First-principles data

r2SCAN+SOC run on TaNb [R-3m] finished: cell volume (hexagonal axes) = 333.1 Å³, number of formula units Z = 9